compound  space group  theory  remark  result
CoNi₄Pd  P4/mmm  DFT-r2SCAN  another spin order may be lower  net magnetic moment 5.13 μB per formula unit
Pt₃Ga₄Ge₂  I4/mmm  DFT-r2SCAN  -  total magnetic moment per formula unit 0.00 μ_B
BSe  R3m  r2SCAN+D4  -  magnetic moment 0.00 μB/formula unit
Sb2Po2Te  R-3m  r2SCAN+rVV10  -  magnetic moment per formula unit 0.00 μB
SrZnSbH  P3m1  DFT-r2SCAN  -  total magnetic moment 0.00 μB/formula unit
HoCu₃CrTi₃O₁₂  P1  r2SCAN+U  4f moments left out  magnetic moment 0.00 μB per formula unit
Fe₆CoPt  P4/mmm  DFT-r2SCAN  -  total magnetic moment 19.64 μB/formula unit
Y₃Co₃Sn  Cmcm  DFT (LDA)  another spin order may be lower  magnetic moment 1.69 μB/formula unit
CaZr₂CF₄  P3̄m1  r2SCAN+rVV10  -  net moment 0.00 μB/formula unit
Cu₁₄Hg₆In₁₄BPS₃₄  P1  r2SCANh  -  total spin moment 0.00 μB/formula unit
MnCoSSe  P6̄m2  DFT-PBE  doubtful; another spin order may be lower  net moment per formula unit 3.36 μB
AlB2-type MnB₂  -  vdW-DF2  in its own antiferromagnetic order  net magnetic moment 0.00 μB per formula unit